| compound | space group | case | lab value | functional | remark | result |
|---|---|---|---|---|---|---|
| Zr2FeNiSb2 | I-42d, tetragonal | - | - | r2SCAN | - | mean Zr on-site force constant 187 N/m; mean Fe on-site force constant 187 N/m; mean Ni on-site force constant 139 N/m; mean Sb on-site force constant 189 N/m |
| La2Cu2P3 | C2/m | (001) surface, ending in La over P | - | r2SCAN | - | directionally averaged tensile surface stress 0.3 N/m |
| Na2LiNi3O6 | P-1, triclinic | - | - | r2SCAN+U shifted to the HSE06 gap | - | 589 nm refractive index along an indicatrix axis inclined at 31° to b 2.16; refractive index for 589 nm light polarised at an angle of 44° to the a-axis 2.51; refractive index (589 nm, 51° from c) 2.76 |
| Na3As | P63/mmc, hexagonal | As-site S (S_As) | - | r2SCAN with HSE06 band edges | further charges may be stable | (+/0) level relative to the valence band maximum 0.73 eV; (+/0) level's depth below the conduction band minimum 0.01 eV |
| rutile GeO2 | - | F-vacancy pair (F_O–Vac_Ge) | - | HSE06 | F_O–v_Ge(+2) can rearrange into a lower defect; the host may rearrange around F_O–v_Ge(+2); a lower state of F_O–v_Ge(+2) may be missing; F_O–v_Ge(+1) can rearrange into a lower defect; the host may rearrange around F_O–v_Ge(+1); F_O–v_Ge can rearrange into a lower defect | (2+/+) level relative to the valence band maximum 0.52 eV; (2+/+) level's depth below the conduction band minimum 3.22 eV |
| HfTaN2 | Pbcm, orthorhombic | - | - | r2SCAN | - | crystallographic density Dx 14.53 g/cm^3; energy above the convex hull of competing phases 102 meV per atom; cohesive energy per atom 7.51 eV per atom; electronic DOS g(EF) 0.28 per eV per atom |
| Cs2RbMgBr5 | Immm | - | - | r2SCAN+rVV10 | - | formation energy relative to the convex hull 51 meV per atom; cohesive energy per atom 3.20 eV per atom; crystallographic density Dx 3.79 g/cm^3 |
| GeO | P212121, orthorhombic | - | GeO (amorphous): refractive index = 1.78 | r2SCAN | - | index of refraction for a-polarized light 2.368; n (E ∥ b) 2.726; refractive index for light polarized along the c axis 2.469 |